DFT results

Crystal & Symmetry & Functional & Magnetic moment [μB per formula unit] \\
\hline
Ba$_{3}$O$_{2}$(O$_{2}$) & No. 139 & r²SCAN & 0.00 \\